Computed values

Task: estimate the r2SCAN+rVV10 shifted to the HSE06 gap result for monoclinic CsPmSnS3 (space group P2_1/m, no. 11) (remark: 4f levels left out).
Answer: calculated onset–gap separation (E_onset − E_gap) 0.09 eV, photon energy at which the direct absorption coefficient reaches 10 μm⁻¹ 2.66 eV, direct-transition absorption coefficient α(589 nm) 4.7 per μm and ideal solar conversion efficiency of a 0.5 micron thick PV cell without phonon-assisted absorption 24.0 %

Task: estimate the r2SCAN+U result for monoclinic BiMgFeO5 (space group P2_1/c, no. 14).
Answer: electron DOS effective mass 0.55 m_0, N_C (300 K) 1e+19 cm^-3, energy separation to the next conduction band of the same spin 0.60 eV, m_h* 8.9 m_0, hole DOS effective mass 7.2 m_0 and N_V (300 K) 4.9e+20 cm^-3

Q: What does DFT (r2SCAN) give for orthorhombic ordered ScIn1.5Al0.5 (space group Cmmm, no. 65)?
A: The small-sphere absorption in water over the 400–700 nm range is 14 μm²/μm³ and the small-sphere absorption in water over the 700–1350 nm range is 4.9 μm²/μm³.

Q: What does PBEsol+D3(BJ) give for monoclinic ordered InP0.8Sb0.2 (space group Cm, no. 8) (+3% axial strain in the [100] direction)?
A: The strain energy per atom is 6.907 meV atom⁻¹ and the uniaxial stress (tension positive) is 2.767 GPa.

Task: estimate the r2SCAN+U result for rhombohedral barium nickel vanadate (space group R-3, no. 148) (600 K).
Answer: a-axis lattice thermal conductivity of a single 100 nm grain 2.1 W/m·K, grain-interior phonon thermal conductivity parallel to b at 100 nm grain size 2.1 W/m·K and intragranular κ_lat along the c axis (grain size 100 nm) 1.1 W/m·K

Task: estimate the DFT (r2SCAN) result for the (201) surface of Sc3ZrN4 (space group Cmmm) (ending in Sc3ZrN4 over Sc3ZrN4).
Answer: displacement of surface nitrogen atoms away from the middle of the slab -0.03 Å, displacement of surface scandium atoms away from the middle of the slab -0.08 Å and displacement of surface zirconium atoms away from the middle of the slab -0.09 Å

Q: What does DFT (r2SCAN) give for hexagonal HfMn3B2 (space group P6/mmm, no. 191)?
A: The principal component of the electric field gradient at the hafnium site is -5.82 ×10²¹ V/m², the quadrupole asymmetry parameter for hafnium is 0.00, the magnitude of the Hf quadrupole coupling constant is 474 MHz, the max. NQR freq. (Hf) is 102 MHz, the principal component of the electric field gradient at the manganese site is -7.68 ×10²¹ V/m² and the quadrupole asymmetry parameter for manganese is 0.48.

Q: What does BEEF-vdW give for orthorhombic K2PdO2 (space group Immm, no. 71)?
A: The θ_D from elastic constants is 246.4 K.

Q: What does DFT (r2SCAN) give for the Gd3Si5/Si(100) contact, with Mg segregated at the interface?
A: The interfacial energy σ is 1.06 J/m2.

Task: estimate the DFT (r2SCAN) result for monoclinic SrGaSn2 (space group C2/c, no. 15).
Answer: unscreened intraband plasma energy 3.52 eV, minimum unscreened ħω_p over polarizations 3.13 eV, lowest plasmon energy 12.44 eV, plasmonic quality factor −ε_1/ε_2 at 633 nm 0.09, solar energy absorption of an opaque layer 39 % and visible light transmittance of a 10 nm film 17 %

Q: What does optB88-vdW give for delta-Pd2Al3?
A: The formation enthalpy is -0.8 eV atom⁻¹.

Q: What does DFT (r2SCAN) give for tetragonal Sr2Pd3PtSi4 (space group P-4m2, no. 115)?
A: The CIE 1976 lightness is 84, the a* value is 0.00, the colour coordinate b* is 14 and the C*_ab is 14.

Task: estimate the DFT (r2SCAN) result for orthorhombic Ca2HgF6 (space group Immm, no. 71).
Answer: ΔE_hull 1 meV atom⁻¹, energy of cohesion 4.47 eV atom⁻¹, mass density 5.31 g/cm3 and ΔE_f with SOC -3.359 eV atom⁻¹

Q: What does DFT (r2SCAN) give for CaAu3Ge (space group P4/nmm)?
A: The imaginary part of the dielectric constant due to interband transitions at 0.5 eV is 41, the imaginary part of the dielectric constant due to interband transitions at 0.75 eV is 41, the imaginary part of the dielectric constant due to interband transitions at 1 eV is 41, the imaginary part of the dielectric constant due to interband transitions at 1.25 eV is 28, the imaginary part of the dielectric constant due to interband transitions at 1.5 eV is 22 and the imaginary part of the dielectric constant due to interband transitions at 2 eV is 15.

Task: estimate the r2SCAN+rVV10 result for AgHg2AlTe4 (space group I-42m).
Answer: calculated E_g 0.5 eV

Q: What does r2SCAN+rVV10 give for amorphous Ta52Y37Si11 oxide (remark: a learned potential made the glass; this method failed its lab check; its conductivities tend to be low)?
A: The κ_AF at 300 K is 0.734 W/m·K and the thermal diffusivity α at 300 K is 0.323 mm²/s.

Task: estimate the hybrid DFT (HSE06) result for monoclinic Tl2Pb2NpO6 (space group C2/m, no. 12).
Answer: calculated smallest direct gap 2.86 eV

Task: estimate the r2SCAN+rVV10 result for Cs2SnI4Br2 (space group C2/m).
Answer: ΔE_hull 9 meV atom⁻¹, energy of cohesion 2.73 eV atom⁻¹, mass density 4.76 g/cm3 and ΔE_f with SOC -1.192 eV atom⁻¹

Task: estimate the r2SCAN+rVV10 result for TiNbSe4 (space group C2/m).
Answer: avg. Im ε_inter for λ from 800 to 2500 nm 14

Task: estimate the r2SCAN and HSE06 result for monoclinic SrMnOSe (space group P2_1/m, no. 11).
Answer: highest polar LO phonon frequency 644 1/cm

Task: estimate the DFT (r2SCAN) result for triclinic Li6CuB4O10 (space group P1, no. 1).
Answer: effective hole mass 24° away from the [1−10] direction 4.6 m_0 and m_h* (13° from c*) 39 m_0

Task: estimate the r2SCAN+rVV10 result for ZrO2–Y2O3 glass (75 mol% ZrO2, 25 mol% Y2O3) (remark: a learned potential made the glass).
Answer: harmonic c_V at 500 K 0.530 J/(g K) and harmonic c_V at 600 K 0.546 J/(g K)

Task: estimate the DFT (r2SCAN) result for La2Rh2Sn (space group Immm).
Answer: average Bader volume of La 22.2 Å³, average Bader volume of Rh 23.4 Å³ and average Bader volume of Sn 26.1 Å³

Task: estimate the r2SCAN with HSE06 band edges result for the AuGa2/β-Ga2O3(001) contact (remark: this method failed its lab check).
Answer: p-type barrier height 3.45 eV